First-principles data

Within hybrid DFT (HSE06), tin interstitial migration in aluminum nitride (q = 0) (remark: r2SCAN's barrier changed by +0.33 eV from the smaller supercell to the larger, so it may not be converged in the cell's size; r2SCAN's value in the smaller cell, where this and the later corrections are taken, differs from the larger cell's by 0.35 eV; this method missed its lab check) is found to have an energy barrier for diffusion within the (0 0 1) plane of 1.29 eV.
Diffusion of the Al_Mg-V_Mg complex in magnesium oxide (q = -1) was studied in hybrid DFT (HSE06) (remark: this method missed its lab check), where its 3D migration barrier equals 2.18 eV.
Diffusion of the S_As-V_As complex in aluminum arsenide (q = +2) was studied in DFT (r2SCAN) (remark: The guest and the vacancy have formal charges of one sign, so they may repel, and be kept together only by the definition; this method missed its lab check), where its 3D migration barrier equals 2.35 eV.
Within hybrid DFT (HSE06), palladium interstitial migration in zinc-blende boron nitride (q = +2, unpaired electrons: 2) (remark: If the spin changes on the way, to 0 unpaired electrons, the barrier in r2SCAN could be as low as 2.29 eV; In HSE06 the form with 0 unpaired electrons is 0.10 eV lower, and its own barrier is 2.36 eV; this method missed its lab check) is found to have a 3D migration barrier of 2.41 eV.
Hydrogen interstitial migration in ordered crystalline IGZO (q = +1) was studied in hybrid DFT (HSE06) (remark: this method missed its lab check), where its barrier height for migration in the [0 1 0] direction equals 0.39 eV.
Within DFT (r2SCAN), nitrogen interstitial migration in bulk 2H-tungsten disulfide (q = -1) is found to have a migration energy barrier Em parallel to the (0 0 1) plane of 2.62 eV and an upper limit of the migration energy for three-dimensional diffusion of 3.37 eV.
Magnesium interstitial migration in ordered Mg₀.₁₂₅Zn₀.₈₇₅O in P3m1 (ion charge: 2, path: the easiest) was studied in r2SCAN on a learned potential's paths, where its migration energy barrier equals 1.04 eV.
Diffusion of the Te_Si-V_Si complex in silicon (q = 0, unpaired electrons: 2) was studied in DFT (r2SCAN) (remark: If the spin changes on the way, to 0 unpaired electrons, the barrier in r2SCAN could be as low as 1.95 eV; If the spin changes on the way, to 0 unpaired electrons, the barrier in HSE06 could be as low as 1.97 eV; this method missed its lab check), where its 3D migration barrier equals 2.09 eV.
Within DFT (r2SCAN), chromium interstitial migration in tetragonal tin monoxide (q = +1, unpaired electrons: 3) (remark: If the spin changes on the way, to 5 unpaired electrons, the barrier in r2SCAN could be as low as 1.24 eV; If the spin changes on the way, to 5 unpaired electrons, the barrier in HSE06 could be as low as 1.06 eV) is found to have a migration energy barrier Em parallel to the (0 0 1) plane of 1.86 eV.
F migration by the interstitial mechanism in GaN (wurtzite, charge -1) was studied in CCSD(T) embedded in RPA+ (remark: this method missed its lab check), where its barrier height for migration in the [0 0 1] direction equals 2.07 eV.
Sulfur interstitial migration in indium monosulfide in Pnnm (path: the easiest) was studied in r2SCAN on a learned potential's paths, where its migration energy barrier equals 0.95 eV.
Within r2SCAN on a learned potential's paths, migration of the iridium vacancy in MoIr₃ in P6₃/mmc (path: the easiest) is found to have a migration energy barrier of 3.13 eV.
Chlorine interstitial migration in cadmium telluride (q = -1) was studied in hybrid DFT (HSE06), where its 3D migration barrier equals 0.81 eV.
Within HSE06 on a learned potential's paths, migration of the bismuth vacancy in Bi₂SeS₂ in Immm (ion charge: 3, path: the easiest) is found to have a migration energy barrier of 0.77 eV.
Migration of the indium vacancy in hexagonal InGaO₃ (ion charge: 3, path: the easiest) was studied in HSE06 on a learned potential's paths, where its migration energy barrier equals 2.37 eV.
Within hybrid DFT (HSE06), Al migration by the vacancy mechanism in HfO2 (polar orthorhombic, on Hf's site, paired with a vacancy of Hf, charge -5) (remark: The guest and the vacancy have formal charges of one sign, so they may repel, and be kept together only by the definition; this method missed its lab check) is found to have a barrier height for migration in the [0 0 1] direction of 2.29 eV.